Computed values

potassium lithium yttrium fluoride (P2₁/c)
functional: DFT-r2SCAN
volume of the unit cell: 433.3 Å³
number of formula units Z: 4
volume per atom: 13.54 Å³

Y5Pt2 (C2/c)
functional: DFT-r2SCAN
volume of the unit cell (28 atoms): 764.4 Å³

sodium metaborate (Pnma)
functional: DFT-r2SCAN
unit-cell volume (16 atoms): 180.5 Å³

InSc₂YN₄ (I4̄m2)
functional: PET-MAD-S 1.6 (machine-learned potential)
unit-cell volume: 201.0 Å³
number of atoms in the cell: 16